Simulation summary

* BaAu2P4(001) [Fddd] grown on ZnAl2Se4(100) [I-4]: r2SCAN+rVV10 d_min (film–substrate) 2.30 angstrom
* TiSi(001) [Pnma] grown on Si3N4(0001) [P6_3/m]: r2SCAN+rVV10 d_min (film–substrate) 1.81 angstrom, interface dipole -0.39 eV